DFT results

V4Os2BeSi (P1); r2SCAN; unit cell volume (Z = 2) 200.2 Å³
BaAl₂ZrO₆ (#14); PBEsol; unit cell volume (20 atoms) 271.8 Å³; volume per atom 13.59 Å³
Nb₃Cr₂Mo₃ (#71); r²SCAN+rVV10; unit cell volume 245.5 Å³; number of atoms in the cell 16; volume per atom 15.35 Å³
CsHfZrTi₄GaSi₉Te₂ (#25); r²SCAN+rVV10; unit cell volume (Z = 1) 341.1 Å³; volume per atom 17.95 Å³
Fe₃O₄ (#12); r²SCAN+U; unit cell volume (56 atoms) 606.5 Å³; volume per atom 10.83 Å³
ScSeCl (#59); HSE06+D3; unit cell volume 152.2 Å³; number of formula units Z 2
Gd(OH)₂Cl (#11); r2SCAN; cell volume V (Z = 2) 145.0 Å³
LaFeCoGe2 (I-4m2); r2SCAN; unit-cell volume 179.0 Å³; number of atoms in the cell 10
Zr₂TaRu₅B₂ (#127); r2SCAN; unit-cell volume 276.0 Å³; number of atoms in the cell 20; volume per atom 13.80 Å³
Cd₃Pt₄In (#139); r2SCAN; unit cell volume (Z = 2) 274.0 Å³
BaPtBiAs (Cmcm); r²SCAN+rVV10; cell volume (Z = 4) 424.0 Å³; volume per atom 26.50 Å³
Ir₃Ge (#140); PET-MAD-S 1.6 (machine-learned potential); unit-cell volume (16 atoms) 227.6 Å³
Ga₄NAs₂Sb (#121); r²SCAN+D3(BJ)-ATM; unit cell volume (Z = 2) 323.1 Å³
ordered Hf₀.₂₅Ti₀.₇₅O₂ (#12); PBEsol; volume of the conventional unit cell 261.8 Å³; number of atoms in the cell 24
Ni₆AlSn₂ (#189); MACE-MPA-0 (machine-learned potential); unit cell volume 121.3 Å³; number of formula units Z 1
MgHg₄SeTe₄ (#44); optB88-vdW; cell volume 670.6 Å³; number of atoms in the cell 20; volume per atom 33.53 Å³
Ta₂VO₆ (#136); MACE-MPA-0 (machine-learned potential) (remark: not the ground state); unit-cell volume 216.4 Å³; number of atoms in the cell 18; volume per atom 12.02 Å³
KLaTe₂ (#141); r²SCAN+rVV10; unit cell volume 595.8 Å³; number of atoms in the cell 16; volume per atom 37.24 Å³
Ag₂In₂SeS₃ (#5); PBEsol; volume of the unit cell 394.1 Å³; number of formula units Z 2
Fe₂Co₃Ge (#164); MACE-MPA-0 (machine-learned potential); cell volume V (Z = 1) 70.43 Å³
Hf2S (P-3m1); PET-MAD-S 1.6 (machine-learned potential); unit cell volume (3 atoms) 57.83 Å³
KSnAs (#186); PBE; volume of the conventional unit cell (Z = 2) 196.1 Å³
InAl3As4 (P-43m); r2SCAN; cell volume (8 atoms) 192.8 Å³; volume per atom 24.10 Å³
CaC₂-II (#15); PET-MAD-S 1.6 (machine-learned potential); cell volume V 197.2 Å³; number of atoms in the cell 12